First-principles data

- K2GeBr4 (I4/mmm): PET-MAD-S 1.6 (machine-learned potential) unit-cell volume 489.9 Å³, number of formula units Z 2, volume per atom 34.99 Å³
- FeMoO4 (P2/c): r2SCAN+U unit-cell volume (Z = 2) 150.1 Å³
- trigonal Sc3AlCrN5 (scandium aluminum chromium nitride) (P3m1): r²SCAN unit-cell volume (Z = 8) 855.2 Å³, volume per atom 10.69 Å³
- cubic Pd7Ge (palladium germanide) (Fm-3m): r²SCAN unit-cell volume (Z = 4) 474.6 Å³
- rhombohedral Ta2VB4C (R-3m): r²SCAN unit-cell volume (hexagonal axes, Z = 6) 437.3 Å³
- rhombohedral Y-Ga-Al compound Y4Ga2Al (R-3m): r²SCAN unit-cell volume (hexagonal axes, Z = 3) 534.6 Å³, volume per atom 25.46 Å³
- Sr2YBiO6 (P21/c): r²SCAN unit-cell volume (Z = 2) 297.0 Å³, volume per atom 14.85 Å³
- trigonal WSSe (P-3m1): PET-OMat-S+D3(BJ) (machine-learned potential) unit-cell volume 112.8 Å³, number of atoms in the cell 6, volume per atom 18.80 Å³
- cubic ordered TiRhAs0.75P0.25 (P-43m): r²SCAN unit-cell volume (12 atoms) 197.9 Å³, volume per atom 16.49 Å³
- cubic SiGe7 (P-43m): PBEsol unit-cell volume 180.6 Å³, number of formula units Z 1, volume per atom 22.58 Å³
- Ga3AlSb4 (Amm2): LDA unit-cell volume 448.8 Å³, number of formula units Z 2
- Ag3SbTe4 (I-42m): r²SCAN unit-cell volume 531.5 Å³, number of atoms in the cell 16
- tetragonal K3Ru2OBr10 (I4/mmm): MACE-MPA-0 (machine-learned potential) unit-cell volume 1051 Å³, number of formula units Z 2, volume per atom 32.84 Å³
- orthorhombic Hf-Rh-Zn compound HfRh2Zn (Pmmm): optB86b-vdW unit-cell volume 60.88 Å³, number of atoms in the cell 4
- monoclinic CsVCl6 (cesium vanadium chloride) (C2/m): SevenNet-0 (machine-learned potential) unit-cell volume 518.5 Å³, number of formula units Z 2, volume per atom 32.41 Å³
- tetragonal LaNiBN (P4/nmm): r²SCAN unit-cell volume 103.9 Å³, number of formula units Z 2